Computed values

With r2SCAN, we obtain for RbLiHfF6 (space group No. 163) an electron mass (in the ab plane) of 0.63 m_e and an electron mass (along c) of 0.64 m_e.
With r2SCAN+rVV10, we obtain for Fr2Na3Cl5 (space group Immm) an electron mass (along a) of 0.47 m_e, an electron mass (along b) of 0.48 m_e and an electron mass (along c) of 0.59 m_e.
Calculations on CaH2P4O12 (space group No. 14) with r2SCAN yield an electron mass (at 3° from the normal to the ab plane) of 0.52 m_e, an electron mass (at 3° from a) of 0.56 m_e and an electron mass (along b) of 0.59 m_e.
Calculations on C18H15ClN2 (space group No. 2) with r2SCAN+rVV10 yield an electron mass (at 12° from [11−1]) of 4.0 m_e and an electron mass (at 17° from the normal to the bc plane) of 38 m_e.
Calculations on BaLa2ZnO5 (space group I4/mcm) with r2SCAN yield an electron mass (in the ab plane) of 0.72 m_e and an electron mass (along c) of 2.5 m_e.
Calculations on BaAs2S4 (space group No. 14) with r2SCAN+rVV10 yield an electron mass (along b) of 0.93 m_e, an electron mass (normal to the bc plane) of 1.1 m_e and an electron mass (along c) of 2.8 m_e.
Calculations on Ba2MgP2 (space group Ibam) with r2SCAN+rVV10 yield an electron mass (along c) of 0.21 m_e, an electron mass (along b) of 0.57 m_e and an electron mass (along a) of 0.75 m_e.
With r2SCAN, we obtain for CuMg30ZnO32 (space group No. 123) an electron mass (in the ab plane) of 40 m_e.
With r2SCAN+rVV10, we obtain for C16H20O3 (space group No. 2) an electron mass (at 24° from [11−1]) of 3.8 m_e and an electron mass (at 6° from [1−11]) of 5.2 m_e.
Calculations on KMgVCl6 (space group No. 15) with r2SCAN+U+rVV10 yield an electron mass (along a) of 6.7 m_e and an electron mass (along b) of 9.8 m_e.
With r2SCAN+rVV10, we obtain for InIBr (space group C2) an electron mass (at 17° from the normal to the ab plane) of 2.0 m_e, an electron mass (along b) of 2.5 m_e and an electron mass (at 17° from a) of 3.7 m_e.
With r2SCAN+U+rVV10, we obtain for RbPbMn2Cl8 (space group No. 147) an electron mass (in the ab plane) of 1.3 m_e and an electron mass (along c) of 0.48 m_e.
With r2SCAN+U, we obtain for brownmillerite Ca2MnFeO5 an electron mass (along c) of 0.42 m_e and an electron mass (along a) of 0.50 m_e.
Calculations on NaCd2MnBr8 (space group No. 10) with r2SCAN+U+rVV10 yield an electron mass (along b) of 5.8 m_e.
With r2SCAN+U, we obtain for NiMnO(BO3) (space group No. 7) an electron mass (at 20° from [101]) of 3.4 m_e and an electron mass (at 32° from [10−1]) of 13 m_e.
With r2SCAN+rVV10, we obtain for Bi2MnSe4 (space group No. 12) an electron mass (along b) of 0.17 m_e, an electron mass (at 4° from c) of 0.38 m_e and an electron mass (at 4° from the normal to the bc plane) of 0.93 m_e.
With r2SCAN, we obtain for CuF3 (space group No. 167) an electron mass (in the ab plane) of 6.0 m_e and an electron mass (along c) of 2.5 m_e.
With r2SCAN+rVV10, we obtain for C40H28O2P2 (space group No. 2) an electron mass (at 2° from a) of 3.8 m_e, an electron mass (at 21° from [1−1−1]) of 18 m_e and an electron mass (at 13° from [01−1]) of 40 m_e.
With r2SCAN+rVV10, we obtain for RbSbP2S6 (space group P21) an electron mass (along b) of 1.2 m_e, an electron mass (at 18° from the normal to the bc plane) of 3.5 m_e and an electron mass (at 18° from c) of 11 m_e.
With r2SCAN, we obtain for SrPd(PO4)2 (space group P-3) an electron mass (in the ab plane) of 14 m_e and an electron mass (along c) of 44 m_e.
With r2SCAN+rVV10, we obtain for CsRbPdBr4 (space group No. 47) an electron mass (along b) of 0.61 m_e, an electron mass (along c) of 0.81 m_e and an electron mass (along a) of 14 m_e.
With r2SCAN, we obtain for LaAmZr2O7 (space group No. 74) an electron mass (along b) of 14 m_e, an electron mass (along a) of 21 m_e and an electron mass (along c) of 41 m_e.
With r2SCAN, we obtain for Gd2VO4(PO4) (space group No. 119) an electron mass (in the ab plane) of 1.8 m_e and an electron mass (along c) of 2.6 m_e.
With r2SCAN, we obtain for TlGeF5 (space group No. 15) an electron mass (along [10−1]) of 0.62 m_e, an electron mass (along b) of 0.62 m_e and an electron mass (at 2° from [101]) of 0.69 m_e.